formula & symmetry & functional & result \\
\hline
V2WRh5 & Pbam & r2SCAN & unit cell volume 220.3 Å³; number of atoms in the cell 16; volume per atom 13.77 Å³ \\
merenskyite (palladium ditelluride) & - & CHGNet 0.3.0 (machine-learned potential) & unit cell volume (Z = 1) 76.35 Å³ \\
NbMoAs2 & Pc & optPBE-vdW & unit cell volume (Z = 2) 138.4 Å³ \\
K3CoO4 & Pnma & r²SCAN+U & unit cell volume 537.3 Å³; number of atoms in the cell 32 \\
Ca5Si6O17·5H2O & Cm & r²SCAN+rVV10 & unit cell volume (Z = 2) 922.8 Å³; volume per atom 10.73 Å³ \\
FeCo4 & R-3m & MEAM (force field) & unit cell volume (hexagonal axes) 168.5 Å³; number of atoms in the cell 15 \\
GeSb2Te4 & R3m & r²SCAN+rVV10 & unit cell volume (hexagonal axes, 21 atoms) 653.4 Å³ \\
HgSnF6 & R-3 & r2SCAN & unit cell volume (hexagonal axes) 362.4 Å³; number of formula units Z 3 \\